{"compound": "YVO4", "space_group": "I41/amd", "method": "PET-OMAD-S (machine-learned potential)", "unit-cell volume [Å³]": 315.2, "number of atoms in the cell": 24}
{"compound": "orthorhombic Pt2GaGe", "space_group": "#59", "method": "DFT-r2SCAN", "unit-cell volume (Z = 2) [Å³]": 136.0}
{"compound": "monoclinic Li2PbO3", "space_group": "#15", "method": "DFT-HSE06", "conventional cell volume [Å³]": 255.0, "number of formula units Z": 4}
{"compound": "monoclinic IrWO5", "space_group": "#14", "method": "r2SCAN+rVV10", "cell volume V [Å³]": 310.0, "number of atoms in the cell": 28}
{"compound": "orthorhombic Ca2Ta2O7", "space_group": "#74", "method": "DFT-HSE06", "cell volume [Å³]": 570.2, "number of atoms in the cell": 44}
{"compound": "orthorhombic Zr3Rh4Cu", "space_group": "#47", "method": "DFT-r2SCAN", "volume of the unit cell (8 atoms) [Å³]": 130.4, "volume per atom [Å³]": 16.30}
{"compound": "orthorhombic PdAuPb8", "space_group": "#21", "method": "PET-OMAD-S (machine-learned potential)", "cell volume (Z = 2) [Å³]": 556.2, "volume per atom [Å³]": 27.81}
{"compound": "tetragonal Mg2PtAg", "space_group": "#123", "method": "DFT-HSE06", "unit-cell volume [Å³]": 67.88, "number of atoms in the cell": 4}
{"compound": "B1 MgO", "method": "DFT-PBE", "unit-cell volume [Å³]": 76.60, "number of atoms in the cell": 8}
{"compound": "Pd3Au3Sn2", "space_group": "Amm2", "method": "PET-OMat-S (machine-learned potential)", "unit cell volume (Z = 2) [Å³]": 286.4, "volume per atom [Å³]": 17.90}
{"compound": "rhombohedral In2B3Sb5", "space_group": "#160", "method": "DFT-PBEsol", "conventional cell volume (hexagonal axes, Z = 3) [Å³]": 693.6}
{"compound": "trigonal Sn4CGe3", "space_group": "#156", "method": "DFT-r2SCAN", "cell volume V [Å³]": 203.3, "number of atoms in the cell": 8}
{"compound": "MgTaPt2", "space_group": "P4/mmm", "method": "MACE-MPA-0 (machine-learned potential)", "unit cell volume [Å³]": 64.62, "number of formula units Z": 1}
{"compound": "monoclinic NaCaMgFeSi4O12", "space_group": "#5", "method": "r2SCAN+U", "volume of the conventional unit cell [Å³]": 434.8, "number of formula units Z": 2}
{"compound": "Pd5AuAg2", "space_group": "P2/m", "method": "DFT-HSE06", "unit cell volume [Å³]": 126.9, "number of formula units Z": 1, "volume per atom [Å³]": 15.86}
{"compound": "NaSrRh4B4", "space_group": "F222", "method": "DFT-r2SCAN", "conventional cell volume [Å³]": 581.2, "number of formula units Z": 4}
{"compound": "tetragonal Fe3Co2Ni", "space_group": "#123", "method": "DFT-PBEsol", "conventional cell volume [Å³]": 65.93, "number of atoms in the cell": 6, "volume per atom [Å³]": 10.99}
{"compound": "hexagonal Ba2AgCuP2", "space_group": "#187", "method": "PET-OMat-S (machine-learned potential)", "unit-cell volume [Å³]": 151.9, "number of atoms in the cell": 6, "volume per atom [Å³]": 25.31}
{"compound": "tetragonal WMo3", "space_group": "#123", "method": "DFT-PBE", "cell volume V [Å³]": 63.80, "number of formula units Z": 1}
{"compound": "In2AlP3", "space_group": "Cc", "method": "PET-OMAD-S (machine-learned potential)", "conventional cell volume (Z = 4) [Å³]": 565.9}
{"compound": "CuAu-ordered GaAlAs2", "space_group": "P-4m2", "method": "DFT-r2SCAN", "cell volume V (4 atoms) [Å³]": 91.26}
{"compound": "cubic RaCaScPO6", "space_group": "#216", "method": "DFT-HSE06", "unit-cell volume [Å³]": 463.6, "number of formula units Z": 4}
{"compound": "monoclinic Pd4Pt4Si", "space_group": "#8", "method": "SOGGA", "unit cell volume (Z = 2) [Å³]": 256.6}
{"compound": "PbHfO3", "space_group": "P4mm", "method": "DFT (LDA)", "unit cell volume (5 atoms) [Å³]": 68.25}
{"compound": "trigonal NiRhAl2", "space_group": "#156", "method": "rSCAN", "unit cell volume (4 atoms) [Å³]": 54.10}
{"compound": "orthorhombic Cu2At3", "space_group": "#44", "method": "r2SCAN+rVV10", "cell volume V (10 atoms) [Å³]": 325.1}
{"compound": "CdHgTe2", "space_group": "P3m1", "method": "DFT-PBEsol", "unit cell volume [Å³]": 274.0, "number of atoms in the cell": 8, "volume per atom [Å³]": 34.25}
{"compound": "trigonal NbMo2Ru9", "space_group": "#164", "method": "DFT-r2SCAN", "cell volume (Z = 1) [Å³]": 170.2}
{"compound": "wurtzite-derived orthorhombic ZnSnN2", "space_group": "#33", "method": "PET-OMat-S (machine-learned potential)", "conventional cell volume [Å³]": 223.1, "number of atoms in the cell": 16}
{"compound": "monoclinic ScNb4", "space_group": "#12", "method": "MACE-MPA-0 (machine-learned potential)", "cell volume (10 atoms) [Å³]": 188.6}
{"compound": "tetragonal PtPdGeSi", "space_group": "#99", "method": "PET-OMat-S (machine-learned potential)", "cell volume V [Å³]": 62.27, "number of atoms in the cell": 4}
{"compound": "monoclinic Cu2SbAsS8", "space_group": "#5", "method": "rVV10", "volume of the conventional unit cell [Å³]": 600.2, "number of formula units Z": 2}